## B19 TiPd [Pmma]
DFT (r2SCAN) results
conventional cell volume (Z = 2): 62.20 Å³
volume per atom: 15.55 Å³

## zinc-blende gallium mononitride [F-43m]
DFT-LDA results
unit-cell volume (8 atoms): 89.80 Å³

## SrPd6HgBi4 [P-1]
DFT (r2SCAN) results
volume of the conventional unit cell: 528.7 Å³
number of formula units Z: 2

## TiNbC2 [R-3m]
DFT (PBEsol) results
cell volume (hexagonal axes): 125.5 Å³
number of formula units Z: 3
volume per atom: 10.46 Å³

## Ca6AuN3 [P21/m]
DFT (r2SCAN) results
unit cell volume: 414.4 Å³
number of formula units Z: 2

## perovskite BaZrS3 [Pnma]
r²SCAN0 results
unit-cell volume (20 atoms): 498.6 Å³

## CuGe [P6/mmm]
DFT (PBE) results
unit-cell volume: 98.11 Å³
number of atoms in the cell: 6

## Hf2V4Si3C3 [C2/c]
DFT (r2SCAN) results
volume of the unit cell (Z = 4): 586.6 Å³

## CaSiN2 [P4/nmm]
hybrid DFT (HSE06) results
unit cell volume (8 atoms): 91.57 Å³

## PtGa2I6Cl2 [C2/m]
r²SCAN+rVV10 results
unit-cell volume (22 atoms): 792.9 Å³

## Zn2SiGePAs3 [P1]
WC results
cell volume: 173.4 Å³
number of formula units Z: 1

## Ni2Te3 [R-3c]
DFT (r2SCAN) results
cell volume (hexagonal axes): 647.4 Å³
number of formula units Z: 6